hexagonal InGaO3 [P6_3/mmc], N_O defect, 2b site (0, 0, 0.25) | HSE06 | FWHM at 300 K of the luminescence from hole capture by a centre of charge -1: 0.72 eV
Na2PdP2O7 [C2/c], Pd on Na's site | r2SCAN with HSE06 band edges | PL FWHM (300 K, electron capture, initial charge +1): 0.63 eV
cesium cadmium tribromide (CsCdBr3) [P6_3/mmc], V_Br defect | r2SCAN+rVV10 with HSE06 band edges (remark: further charges may be stable) | FWHM at 300 K of the luminescence from hole capture by a centre of charge -1: 0.55 eV
Dy2OS2 [Pnma], N on S's site, site 4c at 0.4 0.25 0.01 | r2SCAN with HSE06 band edges (remark: further charges may be stable) | PL FWHM (300 K, electron capture, initial charge 0): 0.49 eV
SrLaGaO4 [I4mm], Mg on Ga's site | r2SCAN with HSE06 band edges (remark: further charges may be stable) | PL FWHM (300 K, electron capture, initial charge 0): 0.55 eV
Hf3SnO8 [P2], Fe on Hf's site, site 1c at 0.5 0.5 0 | r2SCAN with HSE06 band edges (remark: further charges may be stable) | PL FWHM (300 K, electron capture, initial charge 0): 0.73 eV
β-Si3N4 [P63/m], Bi on Si's site | r2SCAN with HSE06 band edges | PL FWHM (300 K, electron capture, initial charge 0): 0.72 eV
BaGe2As2 [P4_2mc], V_As defect | r2SCAN+rVV10 with HSE06 band edges | PL FWHM (300 K, electron capture, initial charge 0): 0.22 eV